[hybrid DFT (HSE06)] Ba3Ag3Bi2Sb (P3m1): net magnetic moment = 0.00 μB per formula unit
[DFT (r2SCAN)] CoNi9 (Cmc21): net magnetic moment = 8.54 μB per formula unit
[DFT (PBEsol)] Mn3Fe9Co2Ni (Cm, #8) (remark: doubtful; another spin order may be lower): net magnetic moment = 2.01 μB per formula unit
[DFT (PBE)] half-Heusler MgCuBi: net magnetic moment = 0.00 μB per formula unit
[r2SCAN+rVV10] Bi2WO6 (Aea2, #41): net magnetic moment = 0.00 μB per formula unit
[r2SCAN+rVV10] Mg2RhAuSb2 (I-42d, #122): net magnetic moment = 0.00 μB per formula unit
[DFT (PBEsol)] Zr4VCr2N7 (C2/m, #12) (remark: another spin order may be lower): net magnetic moment = 6.68 μB per formula unit
[DFT (r2SCAN)] Mg4As2Te (R-3m, #166): net magnetic moment = 0.00 μB per formula unit
[rMGGAC] MoTaO4 (P2/m, #10) (remark: another spin order may be lower): net magnetic moment = 3.00 μB per formula unit
[DFT (PBE)] Li2NpTe2 (I4/mmm): net magnetic moment = 4.99 μB per formula unit
[DFT (r2SCAN)] Os4Al4Ge3 (P-4c2, #116): net magnetic moment = 0.00 μB per formula unit
[DFT (r2SCAN)] CrMnCoSi (F-43m): net magnetic moment = 8.0 μB per formula unit
[DFT (r2SCAN)] Be3N2 (P63/mmc): net magnetic moment = 0.00 μB per formula unit
[r2SCAN+U] FeGaO3 (P63/mmc, #194): net magnetic moment = 0.00 μB per formula unit
[DFT (r2SCAN)] Sc16ZnGa7Al8 (Fm-3m, #225): net magnetic moment = 0.00 μB per formula unit
[DFT (r2SCAN)] IrAg (R-3m, #166): net magnetic moment = 0.5 μB per formula unit
[r2SCAN+rVV10] EuGeN2 (P3m1, #156) (remark: another spin order may be lower): net magnetic moment = 6.69 μB per formula unit
[DFT (r2SCAN)] Mn3Ni6Zn4Sb7 (R3, #146): net magnetic moment = 12.32 μB per formula unit
[DFT (PBEsol)] NiRhAgCu3 (I4/mmm) (remark: another spin order may be lower): net magnetic moment = 0.70 μB per formula unit
[r2SCAN+rVV10] C6H14ClGdN10O7 (P-1): net magnetic moment = 7.00 μB per formula unit
[r2SCAN+rVV10] cubic Cs2AgBiI6: net magnetic moment = 0.00 μB per formula unit
[r2SCAN+rVV10] SrRhN (P42/mmc, #131): net magnetic moment = 0.00 μB per formula unit
[DFT (r2SCAN)] Ti6Ga3Al (P21/m, #11): net magnetic moment = 0.15 μB per formula unit
[rVV10] Sr2Ni2O5 (P4/mmm) (remark: another spin order may be lower): net magnetic moment = 2.95 μB per formula unit
[DFT (r2SCAN)] Cr2AlB2 (Cmmm): net magnetic moment = 0.00 μB per formula unit
[DFT (r2SCAN)] FePt3Ni4 (Immm, #71): net magnetic moment = 7.69 μB per formula unit
[hybrid DFT (HSE06)] Fe8Pt6CoPd (P-1) (remark: another spin order may be lower): net magnetic moment = 31.16 μB per formula unit
[DFT (r2SCAN)] CaAc3P2Te2 (R-3m, #166): net magnetic moment = 0.00 μB per formula unit
[DFT (r2SCAN)] BiSF (P63/mmc, #194): net magnetic moment = 0.00 μB per formula unit
[DFT (r2SCAN)] Mn4Zn4Ga (I4/mmm): net magnetic moment = 0.00 μB per formula unit
[DFT (r2SCAN)] Ti4AuGeC2 (P-6m2): net magnetic moment = 0.00 μB per formula unit
[DFT (r2SCAN)] Ag14MnAu (P-1, #2) (remark: another spin order may be lower): net magnetic moment = 4.48 μB per formula unit